DFT results

Formula	Symmetry	Functional	Remark	Result
Rh2MgCaC2	#69	SevenNet-l3i5 (machine-learned potential)	-	cell volume (48 atoms) 710.0 Å³
RhLa2C	#71	optB88-vdW	-	cell volume 207.7 Å³; number of formula units Z 2
Pd2Ni2Ba2Sb3	#119	GGA-PBEsol	-	cell volume 424.7 Å³; number of formula units Z 2
W2NbSiGe5	#8	GGA-PBE	-	cell volume 281.3 Å³; number of formula units Z 2
Al3Cu2PtZr3	#189	r²SCAN	-	cell volume (Z = 1) 152.4 Å³
Nb2AlLuO8	#8	MACE-MPA-0 (machine-learned potential)	-	cell volume (Z = 2) 331.7 Å³
FeLi4SbPo2O12	#1	r²SCAN	-	cell volume 214.8 Å³; number of formula units Z 1
BiBa4O6	#167	MACE-MPA-0 (machine-learned potential)	-	cell volume (hexagonal axes, 66 atoms) 1309 Å³
eta-Sn4Au	#68	r²SCAN	-	cell volume 510.7 Å³; number of formula units Z 4; volume per atom 25.54 Å³
Bi2Cs3I6Cl3	#164	HSE	-	cell volume (Z = 1) 621.5 Å³
AlNbO4 (aluminum niobate)	#216	GGA-PBEsol	-	cell volume (24 atoms) 568.0 Å³; volume per atom 23.67 Å³
Sn4Ag3Cu3Si6P12	#5	HSE	-	cell volume (56 atoms) 1078 Å³
Ru2TiCN2	#164	PET-OMAD-S (machine-learned potential)	-	cell volume (6 atoms) 57.41 Å³
MgTiRh4Zn2	I-4m2	GGA-PBEsol	-	cell volume (32 atoms) 437.4 Å³
RaHfB2O6	#167	r²SCAN	-	cell volume (hexagonal axes) 802.2 Å³; number of formula units Z 6; volume per atom 13.37 Å³
Ti2TaHfSi4	#25	MACE-MPA-0 (machine-learned potential)	-	cell volume (Z = 1) 124.9 Å³
RaNa2SiS4	I-42m	MS-B86bl	-	cell volume (Z = 2) 420.1 Å³
ZnRu5Y6	#65	r²SCAN	-	cell volume 478.1 Å³; number of formula units Z 2
Ga2SiO5	#62	MACE-MPA-0 (machine-learned potential)	-	cell volume (32 atoms) 374.6 Å³
Ag8V5Ti	#38	r²SCAN	doubtful	cell volume (Z = 2) 463.8 Å³
MoCoP	P-62m	r²SCAN	-	cell volume 107.7 Å³; number of atoms in the cell 9
Ca2CrPt4Ge3	P-4m2	r²SCAN	-	cell volume (10 atoms) 185.4 Å³
CrWO6	#191	PET-OMat-S (machine-learned potential)	-	cell volume (Z = 3) 359.5 Å³
Sc3Ga	I4/mmm	PET-OMat-S (machine-learned potential)	-	cell volume (Z = 2) 170.7 Å³
Ba4SbAsBr2	#10	r²SCAN+rVV10	-	cell volume (8 atoms) 319.0 Å³; volume per atom 39.88 Å³
ordered In0.5Sc0.5N	#156	GGA-PBEsol	-	cell volume (4 atoms) 59.12 Å³; volume per atom 14.78 Å³
MnTi7B8	#8	PET-OMat-S (machine-learned potential)	-	cell volume (Z = 2) 329.5 Å³; volume per atom 10.30 Å³
LiAgIn2S4	I-4	r²SCAN	-	cell volume (Z = 2) 379.8 Å³
NaS (sodium disulfide)	#221	PET-MAD-S 1.6 (machine-learned potential)	-	cell volume (2 atoms) 37.97 Å³; volume per atom 18.98 Å³
SbBr3	Pnma	r²SCAN+D4	-	cell volume 554.6 Å³; number of atoms in the cell 16
KLaS2 (potassium lanthanum sulfide)	#166	PET-MAD-S 1.6 (machine-learned potential)	-	cell volume (hexagonal axes) 348.0 Å³; number of atoms in the cell 12; volume per atom 29.00 Å³
Mg9Sc9KB30	#157	r²SCAN+rVV10	-	cell volume 615.0 Å³; number of formula units Z 1